DFT results

Formula	Space group	Functional	Result
TmMgGa	P-62m	HSE	intrinsic Seebeck coefficient along the a axis at room temperature -7 uV/K; intrinsic Seebeck coefficient along the a axis at 600 K -16 uV/K; intrinsic Seebeck coefficient along the a axis at 900 K -26 uV/K; undoped c-axis Seebeck coefficient at room temperature -23 uV/K; undoped c-axis Seebeck coefficient at 600 K -39 uV/K; undoped c-axis Seebeck coefficient at 900 K -45 uV/K
chalcopyrite-type BeSiP₂	-	r2SCAN + SOC	thermopower S (undoped, T = 900 K) -61 uV/K